First-principles data

r²SCAN+rVV10 predicts that LuTeAt in Pmmn has a number of 5d electrons per lutetium atom in filled states of 1.9, a number of 4f electrons per lutetium atom in filled states of 14, a DOS-weighted average of E − E_VBM over occupied Lu 4f states of -5.11 eV, a number of 5s electrons per tellurium atom in filled states of 1.7, a DOS-weighted average of E − E_VBM over occupied Te 5s states of -10.59 eV and a number of 5p electrons per tellurium atom in filled states of 4.6.
r²SCAN+rVV10 gives K3LaSc2Te6 in C2/m a number of 3p electrons per potassium atom in filled states of 6.0, a DOS-weighted average of E − E_VBM over occupied K 3p states of -13.90 eV, a number of 5d electrons per lanthanum atom in filled states of 1.9, a number of 4f electrons per lanthanum atom in filled states of 0.2, a DOS-weighted average of E − E_VBM over occupied La 4f states of -1.06 eV and a number of 3d electrons per scandium atom in filled states of 1.6.
r2SCAN meta-GGA predicts that K2VS2F in P-3m1 has a number of 2p electrons per fluorine atom in filled states of 5.8 and a DOS-weighted average of E − E_VBM over occupied F 2p states of -4.94 eV.
r²SCAN+U gives GaWMoO6 in Pc a number of 4d electrons per molybdenum atom in filled states of 3.7, a DOS-weighted average of E − E_VBM over occupied Mo 4d states of -3.76 eV, a number of 2p electrons per oxygen atom in filled states of 4.9 and a DOS-weighted average of E − E_VBM over occupied O 2p states of -4.02 eV.